Simulation summary

According to r2SCAN+rVV10, trigonal thallium silver neptunium bromide TlAgNpBr$_{6}$ in P$\bar{3}$1c has a hole eff. mass (ab plane) of 1.6 m_0 and a c-axis hole effective mass of 1.6 m_0.
At the DFT-r2SCAN level, tetragonal barium bismuth titanate (BaBi$_{4}$Ti$_{4}$O$_{15}$) in I4/mmm shows a hole eff. mass (ab plane) of 1.1 m_0.
At the r2SCAN+U level, trigonal lithium magnesium molybdenum chloride LiMgMoCl$_{6}$ in P$\bar{3}$1c shows a hole eff. mass (ab plane) of 3.4 m_0 and a c-axis hole effective mass of 2.3 m_0.
At the DFT-r2SCAN level, tetragonal ZrAlSbO$_{6}$ in P4$_{2}$nm shows a hole eff. mass (ab plane) of 1.7 m_0 and a c-axis hole effective mass of 2.0 m_0.
At the r2SCAN+rVV10 level, rhombohedral radium bismuth iodide Ra$_{2}$BiI in R$\bar{3}$m shows a hole eff. mass (ab plane) of 1.8 m_0 and a c-axis hole effective mass of 6.3 m_0.
At the r2SCAN+U+rVV10 level, tetragonal lithium iron iodide Li$_{2}$FeI$_{4}$ in P$\bar{4}$2m shows a hole eff. mass (ab plane) of 3.7 m_0 and a c-axis hole effective mass of 31 m_0.
At the r2SCAN+U level, orthorhombic uranium titanium fluoride UTiF$_{6}$ in Immm shows a m$_{h}$* along a of 21 m_0, a b-axis hole mass m$_{h}$,b of 24 m_0 and a c-axis hole effective mass of 30 m_0.
According to r2SCAN+rVV10, monoclinic yttrium silver telluride YAgTe$_{2}$ in P2$_{1}$/c has a hole effective mass at 12° from the normal to the ab plane of 0.18 m_0, a b-axis hole mass m$_{h}$,b of 0.68 m_0 and a valence-band hole effective mass at an angle of 12° to a of 0.79 m_0.
According to r2SCAN+U, trigonal silver gallium chromium oxide Ag$_{2}$GaCrO$_{4}$ in P$\bar{3}$m1 has a hole eff. mass (ab plane) of 2.3 m_0 and a c-axis hole effective mass of 2.0 m_0.
At the r2SCAN+U level, monoclinic strontium cobalt fluoride Sr$_{2}$CoF$_{6}$ in P2$_{1}$/c shows a b-axis hole mass m$_{h}$,b of 34 m_0.
At the r2SCAN+rVV10 level, rhombohedral InCdSbTe in R3m shows a hole eff. mass (ab plane) of 0.28 m_0 and a c-axis hole effective mass of 1.2 m_0.
At the DFT-r2SCAN level, Ca4Nb2O9 in P21/c shows a valence-band hole effective mass at an angle of 8° to a of 5.5 m_0, a b-axis hole mass m$_{h}$,b of 11 m_0 and a hole effective mass at 8° from the normal to the ab plane of 17 m_0.
At the r2SCAN+rVV10 level, tetragonal ordered BaBr$_{1.5}$Cl$_{0.5}$ in P$\bar{4}$m2 shows a hole eff. mass (ab plane) of 0.89 m_0 and a c-axis hole effective mass of 10 m_0.
At the r2SCAN+rVV10 level, triclinic PdTlH$_{2}$F$_{8}$ in P$\bar{1}$ shows an effective hole mass along a direction tilted 4° from the normal to the b–c plane of 4.3 m_0 and a b-axis hole mass m$_{h}$,b of 11 m_0.
According to DFT-r2SCAN, orthorhombic silver chromium hafnium selenide AgCrHfSe$_{4}$ in Imma has a b-axis hole mass m$_{h}$,b of 0.43 m_0, a c-axis hole effective mass of 0.64 m_0 and a m$_{h}$* along a of 1.0 m_0.
According to r2SCAN+rVV10, SrAs in Pbca has a b-axis hole mass m$_{h}$,b of 0.40 m_0, a m$_{h}$* along a of 2.1 m_0 and a c-axis hole effective mass of 3.5 m_0.
According to r2SCAN+rVV10, tetragonal copper indium bromide CuInBr$_{4}$ in P$\bar{4}$2c has a hole eff. mass (ab plane) of 6.7 m_0 and a c-axis hole effective mass of 5.5 m_0.
At the r2SCAN+rVV10 level, RbGdMnSe3 in Cmcm shows a b-axis hole mass m$_{h}$,b of 1.7 m_0, a c-axis hole effective mass of 4.2 m_0 and a m$_{h}$* along a of 5.3 m_0.
According to r2SCAN+U, monoclinic MnCoP$_{4}$O$_{12}$ in C2/c has an effective mass of holes in a direction inclined at 9° to [101] of 47 m_0.
At the r2SCAN+rVV10 level, triclinic C$_{9}$H$_{6}$O$_{8}$Pb$_{2}$ in P$\bar{1}$ shows an effective hole mass along a direction tilted 15° from the normal to the b–c plane of 3.6 m_0, an effective mass of holes in a direction inclined at 14° to [1$\bar{1}$$\bar{1}$] of 5.7 m_0 and an effective mass of holes in a direction inclined at 11° to [01$\bar{1}$] of 28 m_0.
According to r2SCAN+U, monoclinic sodium uranium bromide NaUBr$_{6}$ in C2 has a b-axis hole mass m$_{h}$,b of 2.2 m_0, an effective mass of holes in a direction inclined at 6° to [101] of 2.4 m_0 and an effective mass of holes in a direction inclined at 6° to [10$\bar{1}$] of 22 m_0.
At the r2SCAN+U level, tetragonal MnK$_{2}$Cl$_{2}$F$_{4}$ in I4/mmm shows a hole eff. mass (ab plane) of 11 m_0 and a c-axis hole effective mass of 5.8 m_0.
At the r2SCAN+rVV10 level, monoclinic francium lithium lead sulfide FrLiPbS$_{2}$ in C2/m shows a valence-band hole effective mass at an angle of 2° to a of 1.1 m_0, a b-axis hole mass m$_{h}$,b of 2.7 m_0 and a hole effective mass at 2° from the normal to the ab plane of 25 m_0.
According to r2SCAN+rVV10, rhombohedral Ra$_{2}$NCl in R$\bar{3}$m has a hole eff. mass (ab plane) of 1.6 m_0 and a c-axis hole effective mass of 2.1 m_0.
According to r2SCAN+U, trigonal Fe$_{3}$Ca$_{3}$SbSi$_{2}$O$_{14}$ in P321 has a hole eff. mass (ab plane) of 16 m_0 and a c-axis hole effective mass of 12 m_0.
At the r2SCAN+U level, monoclinic potassium manganese iron oxide KMn$_{3}$FeO$_{8}$ in Cm shows a b-axis hole mass m$_{h}$,b of 2.2 m_0.
According to r2SCAN+rVV10, orthorhombic thallium silver copper bromide TlAgCu$_{2}$Br$_{4}$ in I222 has a b-axis hole mass m$_{h}$,b of 0.88 m_0, a m$_{h}$* along a of 1.5 m_0 and a c-axis hole effective mass of 2.3 m_0.
At the r2SCAN+rVV10 level, orthorhombic thorium tritelluride (ThTe$_{3}$) in Cmcm shows a c-axis hole effective mass of 0.93 m_0, a m$_{h}$* along a of 1.4 m_0 and a b-axis hole mass m$_{h}$,b of 2.0 m_0.
At the DFT-r2SCAN level, monoclinic KSb$_{2}$O$_{8}$P in C2/c shows a c-axis hole effective mass of 4.8 m_0 and a b-axis hole mass m$_{h}$,b of 7.4 m_0.
According to r2SCAN+rVV10, monoclinic InLiTeS in Cc has a hole effective mass m$_{h}$* at 6° from [001] of 0.31 m_0, a b-axis hole mass m$_{h}$,b of 2.3 m_0 and an effective hole mass along a direction tilted 6° from the normal to the b–c plane of 5.7 m_0.
According to r2SCAN+U, rhombohedral CuFeP$_{2}$O$_{8}$ in R3 has a hole eff. mass (ab plane) of 2.4 m_0 and a c-axis hole effective mass of 12 m_0.
At the r2SCAN+rVV10 level, monoclinic C$_{8}$H$_{9}$N$_{3}$ in P2$_{1}$/c shows an effective mass of holes in a direction inclined at 32° to [101] of 9.5 m_0, an effective mass of holes in a direction inclined at 20° to [10$\bar{1}$] of 11 m_0 and a b-axis hole mass m$_{h}$,b of 17 m_0.